Simulation summary

With the free ion's multiplets, we obtain for Eu3PI3 (P21/m) an effective magnetic moment of the free f ion at 300 K of 7.9 μ_B.

With the free ion's multiplets, we obtain for Eu3BiO6 (R3) an effective magnetic moment of the free f ion at 300 K of 3.1 μ_B.